Computed values

According to AMSET without the carriers' screening of phonons (r2SCAN's bands fitted to HSE06's, with spin-orbit coupling), RuTeSe in P213 has a fraction of hole scattering due to polar phonons in the pure crystal at 600 K of 95 %, an AMSET p-type PF_best/PF_worst at 600 K and the optimal doping for the best axis of 1.0, a (S²σ)_max for hole doping along the highest-PF axis (AMSET, T = 600 K) of 45.2 μW/(cm K²), an AMSET-predicted p-type electrical conductivity at a carrier density of 10¹⁹ cm⁻³ and T = 600 K of 18 S/cm and a μh (p = 10¹⁹ cm⁻³, 600 K, AMSET) of 11 cm² V⁻¹ s⁻¹.

At the r2SCAN level, VNb2Ti6 in C2/m shows a DOS(EF) of 1.20 per eV per atom.

At the r2SCAN+rVV10 level, Ca2Ba2Sb2O in I4/mmm shows an EFG Vzz (O) of 0.55 ×10²¹ V/m², a ηQ(O) of 0.00, a magnitude of e²qQ/h at the O site of 0.340 MHz and a highest O NQR frequency of 0.102 MHz.

According to HSE06+SOC, CuAu-ordered CuInTe2 in P-4m2 has a thermopower of the undoped material at room temperature assuming DOS-proportional scattering of -958 uV/K, a thermopower of the undoped material at 600 K assuming DOS-proportional scattering of -493 uV/K and a thermopower of the undoped material at 900 K assuming DOS-proportional scattering of -343 uV/K.

According to r2SCAN, a (110)-oriented surface of GaIn3O6 in Ia-3 (InO2 termination above O, from the bulk band edges) has a surface ionisation energy of 6.7 eV.

According to r2SCAN+rVV10, LaBiS in P4/nmm has a normalized first moment of the occupied Bi 6p projected density of states about EF of -2.63 eV, a number of electrons in occupied 3p states per S atom of 4.7 and a normalized first moment of the occupied S 3p projected density of states about EF of -3.31 eV.

According to r2SCAN, Rb3Sr2SbO6 in C2/m has an energy above the convex hull of 0.0 meV atom⁻¹, an atomization energy per atom of 4.24 eV per atom, a D_calc of 5.09 g/cc and a ΔEf with SOC of -2.119 eV per atom.

According to HISS, Cs2SI4 in I4/mmm (remark: doubtful) has a hole effective mass (harmonic mean over directions) of 1.267 mₑ.